Calculated properties

r2SCAN shifted to the HSE06 gap run on KAg2F3 (space group Cmc21, no. 36) finished: refractive index at 589 nm (along a) = 1.76, refractive index at 589 nm (along b) = 1.77, refractive index at 589 nm (along c) = 1.74
r²SCAN run on LaHTe (space group P-6m2, no. 187) finished: bulk over shear modulus = 1.43, longitudinal sound speed = 4.38 km/s, transverse sound speed = 2.63 km/s, mean sound speed = 2.91 km/s, Debye temperature = 304 K, minimum lattice thermal conductivity = 0.66 W/(m K)
r²SCAN run on Ca2MgCu2 (space group Immm, no. 71) finished: states at the Fermi level per eV per atom of its element (Ca 3d) = 0.58, states at the Fermi level per eV per atom of its element (Cu 3d) = 0.071
PET-OMat-S (machine-learned potential) run on HfTi5Si4 (space group P4/m, no. 83) finished: volume = 15.8 Å³/atom
r2SCAN+rVV10 run on MoGaGe2 (space group I4/mmm) finished: energy of formation = 0.01 eV/atom
r2SCAN+rVV10 run on CuAt (space group I4/m, no. 87) finished: mean electron mass = 0.66 m_e
HSE12s+SOC run on MgPtPdSi (space group Pmmm), on the lattice of MgPtPdGe finished: computed band gap = 0.00 eV
r2SCAN+rVV10 with dielectric-dependent hybrid r2SCAN band edges run on I-42d CuAlSe2(110)/F-43m ZnSe(110) finished: valence offset (film less substrate) = 0.58 eV
r2SCAN+rVV10 run on C11H15LaO10 (space group P-1) finished: electrons per atom (filled shells, La 5d) = 1.1, band centre from the valence band top (filled shells, La 5d) = -4.54 eV, electrons per atom (filled shells, La 4f) = 0.2, band centre from the valence band top (filled shells, La 4f) = -3.28 eV, electrons per atom (filled shells, H 1s) = 0.5, band centre from the valence band top (filled shells, H 1s) = -6.03 eV
MGGAC run on GdNiPd3In (space group R3m) finished: density of states within about 0.2 eV of the Fermi level = 0.502 states/eV per atom, spin polarisation near the Fermi level = 19.64 %, largest spin moment on one atom = 6.897 μB
HSE06 + SOC run on InGa3N4 (space group Cm, no. 8), electron transport finished: Seebeck coefficient at 900 K (doping 1e+18 per cm³) = -413 μV/K, Seebeck coefficient at 900 K (doping 1e+19 per cm³) = -222 μV/K, Seebeck coefficient at 900 K (doping 1e+20 per cm³) = -79 μV/K
r²SCAN run on ErAuAl (space group Pnma) finished: bulk modulus = 107 GPa
r2SCAN+rVV10 run on SiTe2 (space group P21/c, no. 14) finished: electron mass (at 4° from the normal to the bc plane) = 0.33 m_e, electron mass (at 4° from c) = 0.54 m_e, electron mass (along b) = 0.69 m_e
r2SCAN+rVV10 with HSE06 band edges run on I-42d ZnGeAs2(101)/P63mc BeO(10-10) finished: valence offset (film less substrate) = 3.98 eV, conduction offset (film less substrate) = -4.59 eV
r2SCAN+rVV10 run on Hg2GeSe4 (space group I-4, no. 82) finished: mean on site force constant (Hg) = 65 N/m, mean on site force constant (Ge) = 204 N/m, mean on site force constant (Se) = 115 N/m
r²SCAN run on FeCu5Au6 (space group Immm) finished: nearest neighbours (Cu–Au) = 2.66 Å, nearest neighbours (Fe–Au) = 2.68 Å